1. rhombohedral magnesium titanate (01$\bar{1}$2) on top of rhombohedral Sr$_{3}$P$_{2}$O$_{8}$ (01$\bar{1}$2): r2SCAN+rVV10 W$_{sep}$ 0.862 J/m^2, shortest interatomic distance across the interface 1.98 angstrom, interfacial dipole 0.947 eV
2. Li6PO5Br [F-43m], +1.5% biaxial strain in the (001) plane: PBEsol computed smallest valence-to-conduction band gap at the same k-point 5.172 eV
3. orthorhombic Hf$_{2}$ZrN [Cmmm]: r²SCAN cell volume per atom 17.6 Å3/atom
4. tetragonal La$_{2}$AlSb$_{4}$ [P$\bar{4}$m2]: r2SCAN+rVV10 Fermi-level density of states g(E$_{F}$) in the presence of SOC 0.26 per eV per atom
5. trigonal SrFeTeO$_{6}$ [P$\bar{3}$1c]: HSE06 computed band-gap energy 1.50 eV
6. tetragonal U$_{2}$Co$_{2}$Al [P4/mbm]: r²SCAN absolute value of the spin moment μ$_{S}$ at the U site (SOC included) 1.33 μB, absolute value of the spin moment μ$_{S}$ at the Co site (SOC included) 0.54 μB, total m$_{s}$ (with SOC) 2.60 μB per formula unit
7. Ni2RuCu [P4/mmm]: r²SCAN magnetic transition temperature (MFA) 114 K, magnon bandwidth 318 meV
8. orthorhombic Ag$_{5}$Al$_{2}$ [Immm]: r²SCAN real dielectric function ε$_{1}$(633 nm) -20, Im(ε) at 633 nm 19
9. triclinic TlCoBr$_{4}$ [P$\bar{1}$]: r2SCAN+U+rVV10 Fermi-level density of states g(E$_{F}$) in the presence of SOC 0.09 per eV per atom
10. Cs2UF6 [Immm]: r2SCAN+U hole effective mass along the a axis 7.1 m_0
11. YCr4Al8 [I4/mmm]: r²SCAN cell volume per atom 16.2 Å3/atom
12. cubic gallium arsenide (111)A on top of rhombohedral indium monoselenide (0001), coincidence cell 2: r2SCAN+rVV10 W$_{sep}$ 0.370 J/m^2, shortest interatomic distance across the interface 2.99 angstrom, interfacial dipole 0.227 eV
13. chalcopyrite CuBSe2 [I-42d], Fe substituting for Cu, 1 in 8: r²SCAN energy of substitution 0.78 eV
14. beta-WB [Cmcm]: Meep, on r2SCAN extinction ratio of the wire-grid polarizer at 365 nm 25.6 dB, WGP transmittance T at λ = 365 nm 65 %
15. rhombohedral Bi$_{2}$SeS$_{2}$ [R$\bar{3}$m]: r2SCAN+SOC (remark: The undoped crystal's own electrons and holes change the coefficient by 10 μV/K or more up to 10¹⁹ per cm³ at 600 K and up to 10²⁰ at 900 K, and the second set's often at heavier doping and lower temperature too. Those values, of which some even have their sign reversed, hang on the gap, and on giving electrons and holes the same relaxation time. r2SCAN usually makes a gap too narrow. HSE06 gives these bands a gap of 0.62 eV) undoped Seebeck coefficient at room temperature in the density-of-states scattering model -667 μV K⁻¹, undoped Seebeck coefficient at 600 K in the density-of-states scattering model -346 μV K⁻¹, undoped Seebeck coefficient at 900 K in the density-of-states scattering model -232 μV K⁻¹
16. tetragonal FePd$_{6}$Bi [P4/mmm]: r²SCAN cell volume per atom 15.8 Å3/atom
17. monoclinic Cs$_{2}$H$_{6}$TeO$_{6}$Cl$_{2}$ [P2$_{1}$/c]: r2SCAN shifted to the HSE06 gap long-wavelength refractive index 1.63, ε$_{inf}$ 2.65, refractive index at 589 nm 1.65, birefringence in the long-wavelength limit 0.011, Δn(589 nm) 0.011, Abbe's number 51
18. tetragonal La$_{3}$Ge$_{6}$N$_{11}$ [P4bm]: r²SCAN energy above the ground-state hull 0.0 meV atom⁻¹, cohesive energy per atom 5.09 eV atom⁻¹, density 5.89 g/cc
19. monoclinic C$_{3}$H$_{7}$O$_{5}$P [P2$_{1}$/c]: r2SCAN+rVV10 shifted to the HSE06 gap long-wavelength refractive index 1.57, ε$_{inf}$ 2.46, refractive index at 589 nm 1.58, birefringence in the long-wavelength limit 0.067, Δn(589 nm) 0.070, Abbe's number 74
20. LiNp2F8 [C2/m]: r2SCAN+U d$_{NN}$(Li–F) 1.97 angstrom, d$_{NN}$(Np–F) 2.30 angstrom
21. tetragonal TiTa$_{2}$Nb$_{3}$ [P4/mmm], uniaxial strain ε = +1.5% along [110]: CHGNet 0.3.0 (machine-learned potential) wavenumber of the lowest-lying optical phonon at the Brillouin zone centre (negative if imaginary) 31.27 1/cm
22. orthorhombic MgInGaO$_{4}$ [Imma]: r²SCAN hole effective mass along c 1.1 m_0, m$_{h}$* (∥ b) 2.6 m_0, hole effective mass along the a axis 3.2 m_0
23. Ga–Si–Te glass (8 at.% Ga, 29 at.% Si and 63 at.% Te): r2SCAN+rVV10 (remark: a learned potential made the glass; its conductivities tend to be high) glass-limit thermal conductivity at room temperature from Cahill's formula 0.25 W/m-K, high-temperature minimum thermal conductivity (Cahill model) 0.26 W/m-K, P-wave velocity V$_{P}$ 2.35 km/s, shear wave velocity 1.31 km/s
24. Ga2Te5 [C2/m]: HSE06+D3(BJ) electron effective mass m* 0.33 m_0